[r²SCAN] Ce2Rh2Ga (space group P-1, triclinic): worst-axis ρ0λ = 40.3 ×10⁻¹⁶ Ω m²
[r²SCAN] PaRuIn (space group C2/m): worst-axis ρ0λ = 46.5 ×10⁻¹⁶ Ω m²
[r²SCAN] MnFe2PtN (space group P4/mmm): worst-axis ρ0λ = 16.1 ×10⁻¹⁶ Ω m², current spin polarisation P = 7 %
[r²SCAN] Sc2MnSi (space group Amm2): worst-axis ρ0λ = 51.5 ×10⁻¹⁶ Ω m², current spin polarisation P = 29 %
[r²SCAN] Y3Ni2Si2 (space group Immm, orthorhombic): worst-axis ρ0λ = 42.4 ×10⁻¹⁶ Ω m²
[r²SCAN] Mg2Pt3Ga (space group R-3m): worst-axis ρ0λ = 28.3 ×10⁻¹⁶ Ω m²
[r²SCAN] ZrVNi (space group Imma, orthorhombic): worst-axis ρ0λ = 15.4 ×10⁻¹⁶ Ω m², current spin polarisation P = -1 %
[r2SCAN+rVV10] GeSiSe3 (space group P-31m, trigonal): worst-axis ρ0λ = 39.3 ×10⁻¹⁶ Ω m²
[r²SCAN] Mg2Ag5Au5 (space group C2/m, monoclinic): worst-axis ρ0λ = 12.9 ×10⁻¹⁶ Ω m²
[r²SCAN] VW3Cr2B4 (space group Amm2, orthorhombic): worst-axis ρ0λ = 13.8 ×10⁻¹⁶ Ω m²
[r²SCAN] V2W5Mo (space group Pbam, orthorhombic): worst-axis ρ0λ = 12.1 ×10⁻¹⁶ Ω m²
[r²SCAN] Y8Ge3PSe4 (space group R-3m): worst-axis ρ0λ = 45.6 ×10⁻¹⁶ Ω m²
[r²SCAN] La2Rh3PdSn2 (space group P3m1, trigonal): worst-axis ρ0λ = 23.2 ×10⁻¹⁶ Ω m²
[r²SCAN] Zr4AuC2As (space group P-6m2, hexagonal): worst-axis ρ0λ = 101 ×10⁻¹⁶ Ω m²
[r²SCAN] MnPd4PtP (space group P4/mmm, tetragonal): worst-axis ρ0λ = 18.6 ×10⁻¹⁶ Ω m², current spin polarisation P = 35 %
[r²SCAN] Cr9FeB6 (space group I4/m): worst-axis ρ0λ = 25.8 ×10⁻¹⁶ Ω m²
[r²SCAN] La2YIr9 (space group R-3m, rhombohedral): worst-axis ρ0λ = 17.2 ×10⁻¹⁶ Ω m²